Calculated properties

Calculations on monoclinic Bi3 Cr4 La1 O12 (Pm) with r²SCAN+U (remark: has imaginary modes) yield a most imaginary phonon frequency of -19 cm-1 and a highest phonon frequency of 688 cm-1.
With r²SCAN+U, we obtain for trigonal Mo1 O6 Ta1 Ti1 (P-31c) (remark: has imaginary modes) a most imaginary phonon frequency of -27 cm-1 and a highest phonon frequency of 764 cm-1.